## ZnPd3Y2Ge4 (No. 115)
DFT-r2SCAN results
ħω_p: 4.52 eV
Fermi velocity v_F (rms): 6.93 ×10⁵ m/s
ρλ: 17.3 ×10⁻¹⁶ Ω m²
minimum unscreened plasma frequency: 3.86 eV
ħω_p (max): 4.82 eV
resistivity × MFP along the best axis: 15.5 ×10⁻¹⁶ Ω m²

## Cs2(C6HO4Cl2)2(C6H2O4Cl2)·6H2O (No. 2)
r2SCAN+rVV10 results
conduction-band effective mass: 10.00 m_e

## Ni15TiGe4 (No. 123)
DFT-r2SCAN results
density of states at the Fermi level: 0.50 per eV per atom

## InCuAuHf, (110) slab, about 9 Å thick
DFT-HSE06 results
calculated bandgap energy: 0.00 eV

## nickel selenate (No. 63)
r2SCAN+U results
band-gap shift per unit pressure: 27.4 meV/GPa
calculated dE_g/d ln V: -2.14 eV
calculated direct-gap volume deformation potential a_V: -0.92 eV
logarithmic volume derivative of the magnetic moment: 0.03
bulk modulus B: 78.0 GPa

## Al6PtY (No. 123)
DFT-r2SCAN results
PDOS(E_F) of yttrium 4d orbitals per eV per atom of Y: 0.34
PDOS(E_F) of platinum 5d orbitals per eV per atom of Pt: 0.050
PDOS(E_F) of aluminum 3p orbitals per eV per atom of Al: 0.17

## ScYCS (No. 160)
DFT-r2SCAN results
PDOS(E_F) of yttrium 4d orbitals per eV per atom of Y: 0.009
PDOS(E_F) of scandium 3d orbitals per eV per atom of Sc: 0.011
PDOS(E_F) of carbon 2p orbitals per eV per atom of C: 0.015
PDOS(E_F) of sulfur 3p orbitals per eV per atom of S: 0.008

## ReZnSr2O6 (No. 14)
DFT-r2SCAN results
Zn 3d orbital occupancy per atom: 9.9
VBM-referenced center of mass of the occupied Zn 3d partial DOS: -6.34 eV
Re 5d orbital occupancy per atom: 4.1
VBM-referenced center of mass of the occupied Re 5d partial DOS: -6.32 eV
O 2p orbital occupancy per atom: 5.1
VBM-referenced center of mass of the occupied O 2p partial DOS: -4.54 eV

## VB(010) on ZnGa2O4(100)
r2SCAN+rVV10 results
shortest distance across the interface: 1.71 Å
interface dipole Δ: -2.30 eV

## NdMg2Si2 (No. 123)
DFT-HSE06 results
calculated bandgap energy: 0.00 eV

## C13H9CdN5S5 (No. 2)
r2SCAN+rVV10 results
energy above hull (E_hull): 249 meV/atom
E_coh per atom: 4.86 eV atom⁻¹
calculated density: 1.88 g/cc

## KN2SO2F5 (P21/m)
r2SCAN+rVV10 shifted to the HSE06 gap results
n_b(589 nm): 1.45
589 nm refractive index along an indicatrix axis inclined at 11° to a: 1.62
refractive index at 589 nm at 22° to the c axis: 1.69

## SrZrTeO6 (P312)
DFT-r2SCAN results
stiffness matrix element C11: 219 GPa
stiffness matrix element C12: 113 GPa
stiffness matrix element C13: 52.1 GPa
stiffness matrix element C33: 94.8 GPa
stiffness matrix element C44: 38.8 GPa
stiffness matrix element C15: -13.3 GPa

## V9S8 (No. 1)
r2SCAN+U and HSE06 results
remark: signs depend on the cell's orientation
piezoelectric matrix element e31 (stress-charge form): -0.80 C/m2
piezoelectric matrix element e32 (stress-charge form): -0.38 C/m2
piezoelectric matrix element e33 (stress-charge form): -0.27 C/m2
piezoelectric matrix element e34 (stress-charge form): -0.53 C/m2
piezoelectric matrix element e35 (stress-charge form): 0.95 C/m2
piezoelectric matrix element e36 (stress-charge form): 0.20 C/m2

## SnIn14Zn (No. 123)
DFT-r2SCAN results
Zn 3d orbital occupancy per atom: 10
Zn 3d-band center vs. E_F (occupied states): -7.38 eV
In 5s orbital occupancy per atom: 1.3
In 5s-band center vs. E_F (occupied states): -4.49 eV
In 5p orbital occupancy per atom: 1.7
In 5p-band center vs. E_F (occupied states): -3.66 eV

## HgCd2S2Te (No. 44)
DFT-r2SCAN results
lowest optical phonon frequency at Γ (imaginary shown as negative): 27.48 cm-1

## In4Mg4Ca3 (No. 71)
DFT-r2SCAN results
superconducting gap Δ: 0.035 meV
London penetration depth λ_L: 62 nm
coherence length ξ: 2300 nm
γ (with electron-phonon mass enhancement): 19 mJ/(K² mol of formula units)
D(E_F) including both spins: 0.53 per eV per atom
ħΩ_p: 3.8 eV

## amorphous B2O3 on SiGe3
DFT-r2SCAN results
remark: a learned potential made the glass; this method failed its lab check
dielectric layer mass density: 1.553 g/cc
high-frequency dielectric constant of the insulator: 1.930

## YbSb2S4 (Pnma)
DFT-r2SCAN results
remark: metallic, and in good metals electrons carry most of the heat
ratio of bulk to shear moduli (K/G): 1.63
P-wave velocity V_P: 3.16 km/s
shear-wave speed c_s: 1.84 km/s
average elastic wave velocity v_m: 2.04 km/s
Debye temperature: 210 K
lower limit of lattice thermal conductivity: 0.45 W/(m K)

## CrAcSbO6 (No. 9)
r2SCAN+U results
nearest-neighbour Cr–O distance: 1.85 Å
nearest-neighbour Sb–O distance: 1.97 Å
nearest-neighbour Ac–O distance: 2.51 Å

## GdTlSe2 (No. 166)
r2SCAN+rVV10 results
conduction-band effective mass: 1.30 m_e

## Al4V2Nb (No. 139)
DFT-r2SCAN results
PDOS(E_F) of niobium 4d orbitals per eV per atom of Nb: 1.62
PDOS(E_F) of vanadium 3d orbitals per eV per atom of V: 0.74
PDOS(E_F) of aluminum 3p orbitals per eV per atom of Al: 0.092

## GaCdON (No. 29), O monovacancy (V_O), in equilibrium with the phases into which the crystal would decompose
r2SCAN with HSE06 band edges results
remark: further charges may be stable
formation energy with the Fermi level at midgap: 0.67 eV

## MgCuFrSe2 (No. 67)
r2SCAN+rVV10 results
average Fr Bader charge: 0.80 e
average Cu Bader charge: 0.25 e
average Mg Bader charge: 1.64 e
average Se Bader charge: -1.35 e